Computed values

Compound, Space group, Method, Result
HfWN2, "P-3m1, No. 164", GGA-PBE, unit cell volume (Z = 1) 44.09 Å³
TaTi2N3, "R32, No. 155", optB88-vdW, "volume of the conventional unit cell (hexagonal axes, 18 atoms) 183.5 Å³; volume per atom 10.19 Å³"
CoNi3Cu8, "Pm-3m, No. 221", GGA-PBEsol, unit-cell volume (12 atoms) 158.2 Å³
Sr2InGeS5, "Cmc2_1, No. 36", r²SCAN, volume of the unit cell (Z = 4) 854.3 Å³
Ag7TlSe, "P4/nmm, No. 129", r²SCAN+rVV10, volume of the conventional unit cell 350.5 Å³; number of atoms in the cell 18
Cu3Si, I4/mmm, r²SCAN, cell volume V 92.75 Å³; number of atoms in the cell 8; volume per atom 11.59 Å³
Ir4Pt2NiPdSi8, Cm, GGA-PBEsol, unit cell volume (32 atoms) 452.4 Å³
alunite (KAl3(SO4)2(OH)6), -, r²SCAN, "unit cell volume (hexagonal axes, Z = 3) 728.5 Å³"
WRe2O9, "P4/mmm, No. 123", GGA-PBE, conventional cell volume 161.5 Å³; number of atoms in the cell 12; volume per atom 13.46 Å³
Li4GeCO6, "C2, No. 5", SevenNet-l3i5 (machine-learned potential), unit-cell volume 248.1 Å³; number of formula units Z 2
WAsSe4, "I4_1/a, No. 88", PET-OMAD-S (machine-learned potential), unit cell volume (24 atoms) 511.7 Å³
W4AlC, "I422, No. 97", MACE-MPA-0 (machine-learned potential), volume of the conventional unit cell 163.3 Å³; number of atoms in the cell 12; volume per atom 13.61 Å³
La8Be7AlGe4Si4, "P6_3mc, No. 186", r²SCAN, cell volume (Z = 2) 1011 Å³
SrLaCuTe3, "Pnma, No. 62", r²SCAN, cell volume 775.2 Å³; number of formula units Z 4
TiP, "P6_3/mmc, No. 194", GGA-PBEsol, unit-cell volume 120.3 Å³; number of atoms in the cell 8
FePdPt2, "P4/mmm, No. 123", EAM (force field), unit cell volume 55.45 Å³; number of atoms in the cell 4
FePbO3, R-3, r²SCAN+rVV10, "conventional cell volume (hexagonal axes, 30 atoms) 437.5 Å³"
ScTiC2, P63/mmc, r²SCAN, unit-cell volume 90.88 Å³; number of atoms in the cell 8
La2Ir2Ge2C, "C2/m, No. 12", r²SCAN, unit-cell volume 276.8 Å³; number of atoms in the cell 14; volume per atom 19.77 Å³
EuFe2P2, I4/mmm, GGA-PBEsol, cell volume V (10 atoms) 142.6 Å³
La3Ni2Au, P4/mmm, GGA-PBEsol, unit-cell volume (Z = 1) 135.5 Å³; volume per atom 22.58 Å³
zinc-blende ZnS, F-43m, PET-OMAD-S+D3(BJ) (machine-learned potential), cell volume 149.4 Å³; number of atoms in the cell 8
Pb3Hg4STe6, "R3m, No. 160", GGA-PBEsol, "unit cell volume (hexagonal axes, 42 atoms) 1586 Å³"
C12Cl8N4O2, "C2/m, No. 12", rVV10, unit cell volume 807.0 Å³; number of atoms in the cell 52
In6S7, "P2_1/m, No. 11", LAK, unit cell volume 646.4 Å³; number of atoms in the cell 26
ThOsH6, "R-3m, No. 166", r²SCAN, "unit cell volume (hexagonal axes, Z = 3) 208.1 Å³; volume per atom 8.670 Å³"
Li2Tl2GeTe4, "Ibam, No. 72", r²SCAN+rVV10, cell volume V 1107 Å³; number of formula units Z 4; volume per atom 30.74 Å³
Cd4SeS3, P-43m, r²SCAN+rVV10, unit cell volume 206.7 Å³; number of atoms in the cell 8; volume per atom 25.84 Å³
BiPd, "P6_3/mmc, No. 194", MACE-MPA-0 (machine-learned potential), cell volume V (4 atoms) 92.73 Å³
rutile ZnF2, P42/mnm, "PET-OMat (a learned potential that was trained on PBE), at its own relaxed structure and not DFT's", unit cell volume (6 atoms) 73.38 Å³
MnReO4, "Cm, No. 8", r²SCAN, unit cell volume 260.6 Å³; number of formula units Z 4
ZnGeBiAs, "R3m, No. 160", r²SCAN+rVV10, "unit-cell volume (hexagonal axes, 12 atoms) 317.3 Å³"